Ga2GeO5 [Cmcm, orthorhombic], electron trapped by its own lattice distortion; r2SCAN (remark: no self-trapped carrier was found); trapping energy: 0.00 eV
Ga3AlSb4 [Amm2]; mBEEF; volume: 29.1 Å³ per atom
RhNi3Mg2 (01-12) surface [R-3m, rhombohedral], top layer 2 Ni, then Mg and, on the other side, top layer Mg, then NiRh; r2SCAN; mean surface energy: 1.80 J/m²; mean tensile surface stress averaged over directions: 1.6 N/m
PbBiO(AsO4) [C2/m], (11-1) surface, ending in Pb over O; r2SCAN; outer atoms move out from slab middle (Pb): 0.18 Å